ScVO2(SeO3)2 in P21/c; r2SCAN shifted to the HSE06 gap; direct absorption onset at α = 1 μm⁻¹: 4.08 eV; computed onset energy in excess of the band gap Eg: 0.13 eV; direct absorption onset at α = 10 μm⁻¹: 4.29 eV; coefficient of direct absorption for 589 nm light: 0.00 per μm; theoretical maximum power conversion efficiency of a 0.5 μm thick solar cell from direct absorption: 0.0 %
CdMn2SnCl8 in P2/m; r2SCAN+U+rVV10 shifted to the HSE06 gap; direct absorption onset at α = 1 μm⁻¹: 3.93 eV; computed onset energy in excess of the band gap Eg: 0.26 eV; direct absorption onset at α = 10 μm⁻¹: 4.18 eV; coefficient of direct absorption for 589 nm light: 0.00 per μm; theoretical maximum power conversion efficiency of a 0.5 μm thick solar cell from direct absorption: 0.1 %
C4H10HgS2 in C2/c; r2SCAN+rVV10 shifted to the HSE06 gap; direct absorption onset at α = 1 μm⁻¹: 4.05 eV; computed onset energy in excess of the band gap Eg: 0.10 eV; direct absorption onset at α = 10 μm⁻¹: 5.01 eV; coefficient of direct absorption for 589 nm light: 0.00 per μm; theoretical maximum power conversion efficiency of a 0.5 μm thick solar cell from direct absorption: 0.0 %
K2RhAgH6 in P-3m1; r2SCAN shifted to the HSE06 gap; direct absorption onset at α = 1 μm⁻¹: 3.50 eV; computed onset energy in excess of the band gap Eg: 0.33 eV; direct absorption onset at α = 10 μm⁻¹: 3.74 eV; coefficient of direct absorption for 589 nm light: 0.00 per μm; theoretical maximum power conversion efficiency of a 0.5 μm thick solar cell from direct absorption: 1.7 %